crystal & symmetry & theory & remark & result \\
\hline
HfSi2N4 & P21/c & r2SCAN+rVV10 & - & volume of the conventional unit cell (56 atoms) 616.0 Å³; volume per atom 11.00 Å³ \\
FrNd(SO4)2 & P-3, no. 147 & r²SCAN & - & volume of the conventional unit cell (Z = 1) 231.8 Å³ \\
PbAs2Te4 & R-3m, no. 166 & optB88-vdW & - & cell volume V (hexagonal axes, Z = 3) 663.3 Å³; volume per atom 31.59 Å³ \\
Ta3Au2 & I4/mmm & HSE & - & unit cell volume 175.3 Å³; number of atoms in the cell 10 \\
Rh2Cu & I4/mmm, no. 139 & HSE & - & conventional cell volume (6 atoms) 79.03 Å³ \\
MgCo2O3 & Imm2, no. 44 & GGA-PBEsol & not the ground state & unit cell volume 136.3 Å³; number of atoms in the cell 12 \\
WRu2Ni & P4/mmm & r2SCAN+rVV10 & - & cell volume V 52.79 Å³; number of atoms in the cell 4 \\
IrCoNi2Si4 & Pm, no. 6 & GGA-PBEsol & - & unit-cell volume (Z = 1) 99.31 Å³ \\
Pt4CuAg & I-4m2 & EAM (force field) & - & unit-cell volume 183.8 Å³; number of formula units Z 2 \\
TaRhAuZn & I-4m2 & GGA-PBEsol & - & unit cell volume 121.0 Å³; number of atoms in the cell 8; volume per atom 15.13 Å³ \\
MgNi6Al3 & P21/m, no. 11 & r²SCAN & - & unit cell volume (Z = 2) 235.6 Å³ \\
Hf2Fe5GeB2 & P4/mbm, no. 127 & r²SCAN & - & unit-cell volume 232.8 Å³; number of formula units Z 2 \\
V2Ru & C2/m, no. 12 & r²SCAN & - & unit-cell volume (12 atoms) 158.6 Å³ \\
Ga2GeTe2 & P-3m1, no. 164 & r2SCAN+rVV10 & - & cell volume V (Z = 2) 287.5 Å³; volume per atom 28.75 Å³ \\
SnGe5 & Cm, no. 8 & GFN1-xTB (tight binding) & - & volume of the conventional unit cell 610.7 Å³; number of formula units Z 4 \\
Mn2PuSe4 & Cmcm & r²SCAN & - & cell volume (28 atoms) 627.5 Å³ \\
La3AlO & Pm-3m, no. 221 & HSE & - & conventional cell volume (Z = 1) 127.1 Å³ \\
In4NPAs2 & P3m1, no. 156 & PET-OMAD-S (machine-learned potential) & - & volume of the unit cell 193.0 Å³; number of formula units Z 1; volume per atom 24.13 Å³ \\
MoRh2Cu & I4/mmm, no. 139 & vdW-DF3-opt1 & - & cell volume 108.3 Å³; number of formula units Z 2; volume per atom 13.53 Å³ \\
L12 Pt3Sn & Pm-3m, no. 221 & r²SCAN & - & unit cell volume 65.22 Å³; number of formula units Z 1 \\
IrCu & Pm-3m, no. 221 & r²SCAN & - & cell volume V (2 atoms) 25.76 Å³ \\
C24H15F6O8PTe8 & P-1, no. 2 & rVV10 & - & unit cell volume 817.9 Å³; number of atoms in the cell 62; volume per atom 13.19 Å³ \\
Rh2PdSi & P4/mmm, no. 123 & r²SCAN & - & cell volume V 54.24 Å³; number of formula units Z 1; volume per atom 13.56 Å³ \\
CaZn9In2 & R-3m, no. 166 & r²SCAN & - & volume of the unit cell (hexagonal axes, 36 atoms) 620.6 Å³ \\